[r2SCAN+rVV10] a-Si₀.₆₆B₀.₃₄O₀.₉₃₄N₀.₅₉₇ (remark: a learned potential made the glass; the cells have voids): vibrational entropy at 300 K = 1.40 k_B per atom, zero-point energy = 116 meV/atom
[r2SCAN+rVV10] a-P₁₁Se₈₉ (remark: a learned potential made the glass): vibrational entropy at 300 K = 5.10 k_B per atom, zero-point energy = 27.6 meV/atom
[r2SCAN+rVV10] a-C₉₀Si₁₀ (density 2.062 g/cm³) (remark: a learned potential made the glass): vibrational entropy at 300 K = 0.890 k_B per atom, zero-point energy = 149 meV/atom
[r2SCAN+rVV10] a-(ZnO)₀.₈(SnO₂)₀.₂ (remark: a learned potential made the glass): vibrational entropy at 300 K = 2.74 k_B per atom, zero-point energy = 60.1 meV/atom
[r2SCAN+rVV10] a-La₂₀Al₂₀O₆₀ (at.%) (remark: a learned potential made the glass): vibrational entropy at 300 K = 2.45 k_B per atom, zero-point energy = 69.8 meV/atom
[r2SCAN+rVV10] a-Si₁₁C₈₉ (at.%, density 3.146 g/cm³) (remark: a learned potential made the glass): vibrational entropy at 300 K = 0.634 k_B per atom, zero-point energy = 153 meV/atom
[r2SCAN+rVV10] amorphous Al77Ge13B10 oxide (remark: a learned potential made the glass): vibrational entropy at 300 K = 1.59 k_B per atom, zero-point energy = 93.8 meV/atom
[r²SCAN] amorphous Ti59Ta33Ni8 (remark: a learned potential made the glass; some cells are partly ordered): vibrational entropy at 300 K = 4.21 k_B per atom, zero-point energy = 30.2 meV/atom
[r2SCAN+rVV10] a-Hf₀.₈Al₀.₁₁Zr₀.₀₉O₁.₄₃₉N₀.₃₃₇ (remark: a learned potential made the glass): vibrational entropy at 300 K = 2.36 k_B per atom, zero-point energy = 69.9 meV/atom
[r2SCAN+rVV10] amorphous Sb25Ge13Se37Te25 (remark: a learned potential made the glass): vibrational entropy at 300 K = 5.48 k_B per atom, zero-point energy = 21.8 meV/atom
[r2SCAN+rVV10] a-(Al₂O₃)₀.₃₈₉(HfO₂)₀.₆₁₁ (remark: a learned potential made the glass): vibrational entropy at 300 K = 1.98 k_B per atom, zero-point energy = 79.9 meV/atom
[r2SCAN+rVV10] amorphous Ge9In7Te72S12 (remark: a learned potential made the glass): vibrational entropy at 300 K = 5.69 k_B per atom, zero-point energy = 21.2 meV/atom